First-principles data

| Crystal | Symmetry | Method | Permittivity at 633 nm (ε1) | Permittivity at 633 nm (ε2) |
|---|---|---|---|---|
| Pd-Au-Ga compound PdAuGa3 | Immm, orthorhombic | r2SCAN | -16 | 26 |
| Sc-Mg-Pt-Cu compound Sc4MgPtCu2 | R-3m, rhombohedral | r2SCAN | -2.5 | 13 |
| Ca-Y-Al compound CaYAl4 | F-43m, cubic | r2SCAN | 4.9 | 27 |
| PrRu2Si2 (praseodymium ruthenium silicide) | I4/mmm, tetragonal | r2SCAN | 4.8 | 17 |